Crystal, Space group, Method, Result
Al4Zr2C5, No. 166, MACE-MPA-0 (machine-learned potential), "unit cell volume (hexagonal axes, 33 atoms) 401.9 Å³"
CoGaGe, F-43m, PET-OMat-S (machine-learned potential), unit-cell volume 181.0 Å³; number of atoms in the cell 12
Pb2SnTe4, No. 40, GGA-PBE, conventional cell volume (28 atoms) 1046 Å³
La3NiInS7, No. 173, r²SCAN, unit cell volume 576.7 Å³; number of formula units Z 2
Zr3VC2P2, No. 164, r²SCAN, unit cell volume 233.1 Å³; number of formula units Z 2
full-Heusler Ba2AuSb, -, GGA-PBEsol, volume of the conventional unit cell 532.8 Å³; number of atoms in the cell 16
Co4PtNi2, No. 160, GGA-PBEsol, unit-cell volume (hexagonal axes) 238.3 Å³; number of atoms in the cell 21
NaCuS, No. 129, PBEsol+D3(BJ), unit cell volume (Z = 2) 92.80 Å³; volume per atom 15.47 Å³
BaAg4In6, P-6m2, r²SCAN, unit cell volume (11 atoms) 263.3 Å³; volume per atom 23.94 Å³
Hg5S3SeTe, No. 44, GGA-PBEsol, conventional cell volume (20 atoms) 554.9 Å³
Y3Cu2Al7, No. 166, r²SCAN, unit cell volume (hexagonal axes) 658.1 Å³; number of formula units Z 3
orthorhombic LaScO3, Pnma, HSE, cell volume V 265.0 Å³; number of atoms in the cell 20